We ran PBEsol on tantala (Pbam) and found that its conventional cell volume (14 atoms) is 243.8 Å³. We ran r²SCAN+D3(BJ) on Pt5Se9Te (Cm) and found that its conventional cell volume is 639.2 Å³ and its number of atoms in the cell is 30. We ran PET-OMat-S (machine-learned potential) on CoNiSi2 (Pmn21) and found that its conventional cell volume (Z = 2) is 95.43 Å³. We ran rigid-ion Morse (force field) on BaCu2O2 (I41/amd) (remark: doubtful: it relaxed to a cell whose proportions differ from the given one's by over 8%) and found that its conventional cell volume (Z = 4) is 320.9 Å³. When Nb2IrAl3 (P63/mmc) is calculated with r²SCAN, the conventional cell volume is 185.1 Å³, the number of atoms in the cell is 12 and the volume per atom is 15.43 Å³. We ran r²SCAN on Ba3U2N6 (I4/mmm) and found that its conventional cell volume is 416.7 Å³ and its number of formula units Z is 2. When VRuN (I-4m2) is calculated with PBE, the conventional cell volume is 132.3 Å³ and the number of atoms in the cell is 12. We ran r²SCAN on Li2CdTiO4 (I-42m) and found that its conventional cell volume is 190.2 Å³, its number of formula units Z is 2 and its volume per atom is 11.89 Å³. We ran r²SCAN on Y2Pd3Zn (P63/mmc) and found that its conventional cell volume (Z = 2) is 222.7 Å³ and its volume per atom is 18.56 Å³. We ran GFN1-xTB (tight binding) on Ga6NP2As3 (P3m1) and found that its conventional cell volume is 259.6 Å³, its number of atoms in the cell is 12 and its volume per atom is 21.63 Å³. We ran LDA on Y2B3C (Imm2) and found that its conventional cell volume (12 atoms) is 130.0 Å³. When Cr3NiPt12 (P4/mmm) is calculated with r²SCAN, the conventional cell volume is 235.5 Å³, the number of atoms in the cell is 16 and the volume per atom is 14.72 Å³. We ran GAM on PbRu2O6 (P-31m) and found that its conventional cell volume is 126.9 Å³ and its number of formula units Z is 1. We ran PBEsol on InB5N6 (P31m) and found that its conventional cell volume is 84.86 Å³ and its number of formula units Z is 1. We ran r²SCAN+rVV10 on CsCaYI6 (P-31c) and found that its conventional cell volume is 885.8 Å³ and its number of atoms in the cell is 18. When SrZnOTe (P63mc) is calculated with HSE06, the conventional cell volume is 189.2 Å³ and the number of formula units Z is 2.